First-principles data

[r2SCAN] Ni₃ZnSi₂ [P6/mmm]: imaginary dielectric function ε_2 (interband only) at 3 eV = 7.6, imaginary dielectric function ε_2 (interband only) at 5 eV = 8.2
[r2SCAN] Ti₂Pd₈P [Immm]: imaginary dielectric function ε_2 (interband only) at 0.5 eV = 27, imaginary dielectric function ε_2 (interband only) at 0.75 eV = 26, imaginary dielectric function ε_2 (interband only) at 1 eV = 29, imaginary dielectric function ε_2 (interband only) at 1.25 eV = 25, imaginary dielectric function ε_2 (interband only) at 1.5 eV = 32, imaginary dielectric function ε_2 (interband only) at 2 eV = 31
[r2SCAN] Sc₄CoRh₃ [P4/mmm]: imaginary dielectric function ε_2 (interband only) at 3 eV = 9.6, imaginary dielectric function ε_2 (interband only) at 5 eV = 13
[r2SCAN] Ca6Tl5Sn [Cmmm]: imaginary dielectric function ε_2 (interband only) at 0.5 eV = 59, imaginary dielectric function ε_2 (interband only) at 0.75 eV = 30, imaginary dielectric function ε_2 (interband only) at 1 eV = 24, imaginary dielectric function ε_2 (interband only) at 1.25 eV = 19, imaginary dielectric function ε_2 (interband only) at 1.5 eV = 13, imaginary dielectric function ε_2 (interband only) at 2 eV = 6.2
[r2SCAN] MgAgAu₄Al₂ [R3̄m]: imaginary dielectric function ε_2 (interband only) at 0.5 eV = 52, imaginary dielectric function ε_2 (interband only) at 0.75 eV = 39, imaginary dielectric function ε_2 (interband only) at 1 eV = 24, imaginary dielectric function ε_2 (interband only) at 1.25 eV = 17, imaginary dielectric function ε_2 (interband only) at 1.5 eV = 16, imaginary dielectric function ε_2 (interband only) at 2 eV = 20
[r2SCAN] Sr₂MgZn [P4/mmm]: imaginary dielectric function ε_2 (interband only) at 3 eV = 4.6, imaginary dielectric function ε_2 (interband only) at 5 eV = 2.5
[r2SCAN] HfPd₇ [I4/mmm]: imaginary dielectric function ε_2 (interband only) at 3 eV = 13, imaginary dielectric function ε_2 (interband only) at 5 eV = 7.8
[r2SCAN] LaNi₄In₆ [I4̄2m]: imaginary dielectric function ε_2 (interband only) at 3 eV = 17, imaginary dielectric function ε_2 (interband only) at 5 eV = 7.6